{"formula": "In2Ga2S3Se", "sg": "No. 8", "case": "+1% biaxial strain in the (100) plane", "xc": "r²SCAN+D3(BJ)", "mean atomic volume [Å³ per atom]": 25.1}
{"formula": "Bi2MgTiO6", "sg": "No. 1", "xc": "r²SCAN", "incompressibility [GPa]": 60}
{"formula": "calcium ferrite-type CaAl2O4", "xc": "r²SCAN", "calcium phonon band centre [cm⁻¹]": 277, "aluminum phonon band centre [cm⁻¹]": 413, "oxygen phonon band centre [cm⁻¹]": 496}
{"formula": "Mn3Cr3Te8", "sg": "No. 166", "xc": "r²SCAN+rVV10", "density of states at the Fermi energy including spin-orbit interaction [per eV per atom]": 0.20}
{"formula": "InGa2As3", "sg": "Cc", "case": "at 300 K", "xc": "r²SCAN+rVV10", "lattice thermal conductivity κL of an individual 100 nm crystallite along the a axis [W/m·K]": 6.8, "phonon thermal conductivity in the b direction inside one 100 nm grain [W/m·K]": 5.8, "c-axis κph within one 100 nm crystallite [W/m·K]": 6.5}
{"formula": "AgCr2S4", "sg": "No. 227", "case": "at 300 K", "xc": "r²SCAN", "median mean free path of heat-carrying phonons [nm]": 73, "median group velocity of heat-carrying phonons [km s⁻¹]": 2.2, "median lifetime of heat-carrying phonons [ps]": 31}
{"formula": "CoCrO4H2", "sg": "No. 164", "xc": "r²SCAN+U", "Bader partial charge averaged over Co sites [e]": 1.53, "Bader partial charge averaged over Cr sites [e]": 1.86, "Bader partial charge averaged over O sites [e]": -1.17, "Bader partial charge averaged over H sites [e]": 0.65}
{"formula": "CdSiTeO6", "sg": "No. 149", "xc": "PBEsol", "static k value": 10.7}